DFT results

## Tb2Cu(SO4)2(OH)4 in P21/c, #14
r2SCAN+U results
Néel temperature excluding 4f moments: 7.7 K
T_MF (4f moments excluded): 16 K
Weiss constant θ without 4f-electron moments: -19 K